{"compound": "Y2ScRhAl3Ge2", "space_group": "Amm2", "method": "r2SCAN", "unit cell volume [Å³]": 339.8, "number of atoms in the cell": 18}
{"compound": "monoclinic intermetallic MoTa2W5", "space_group": "Pm", "method": "PBEsol", "conventional cell volume [Å³]": 128.3, "number of formula units Z": 1, "volume per atom [Å³]": 16.04}
{"compound": "Pt4Al3Ga", "space_group": "Im-3m", "method": "PET-OMat-S (machine-learned potential)", "unit-cell volume [Å³]": 238.2, "number of atoms in the cell": 16}
{"compound": "Ti9InGa2N3", "space_group": "P-3m1", "method": "SevenNet-0 (machine-learned potential)", "cell volume V (Z = 1) [Å³]": 212.8, "volume per atom [Å³]": 14.19}
{"compound": "trigonal chromium gallium sulfide CrGa2S4", "space_group": "P-3m1", "method": "rVV10", "conventional cell volume [Å³]": 145.7, "number of atoms in the cell": 7, "volume per atom [Å³]": 20.81}
{"compound": "monoclinic Ga5O6N", "space_group": "C2/m", "method": "r2SCAN+rVV10", "cell volume V (Z = 4) [Å³]": 515.5}
{"compound": "In2AlP3", "space_group": "P3m1", "method": "PET-OMAD-S (machine-learned potential)", "unit cell volume (6 atoms) [Å³]": 142.0}
{"compound": "tetragonal LuPb2AsSe6", "space_group": "P4/mmm", "method": "PBEsol", "unit cell volume (10 atoms) [Å³]": 277.5, "volume per atom [Å³]": 27.75}
{"compound": "RbCdIrH6", "space_group": "F-43m", "method": "r2SCAN", "unit cell volume [Å³]": 423.8, "number of formula units Z": 4}
{"compound": "rhombohedral sodium strontium oxide Na2Sr3O4", "space_group": "R-3m", "method": "r2SCAN+rVV10", "unit cell volume (hexagonal axes) [Å³]": 426.3, "number of atoms in the cell": 27}
{"compound": "cubic Be4TeO7", "space_group": "F-43m", "method": "PET-OMat-S (machine-learned potential)", "cell volume [Å³]": 449.7, "number of formula units Z": 4}
{"compound": "tetragonal praseodymium nickel boride PrNiB4", "space_group": "I4/mmm", "method": "r2SCAN", "volume of the unit cell (48 atoms) [Å³]": 513.6}